Computed values

DFT (r2SCAN) run on GaHfPtRu (I4̄m2) finished: bulk modulus B = 211 GPa
r2SCAN+U run on Mo31PO48 (R3) finished: bulk modulus B = 190 GPa
DFT (r2SCAN) run on Ca₂Ir₅Si₄ (Fmmm) finished: bulk modulus B = 152 GPa
PET-OMat-S (machine-learned potential) run on InMg₂Nb (P4/mmm) finished: bulk modulus B = 77 GPa
DFT (r2SCAN) run on Ga₄S₇Sn (Pmn2₁) finished: bulk modulus B = 27 GPa
r2SCAN+U run on Cu₃Mn₄O₁₂Sr (Im3̄) finished: bulk modulus B = 213 GPa
r2SCAN+rVV10 run on Al₂As₄BaSr₂ (C2/m) finished: bulk modulus B = 34 GPa
DFT (r2SCAN) run on I₃NaSr (R3̄) finished: bulk modulus B = 15 GPa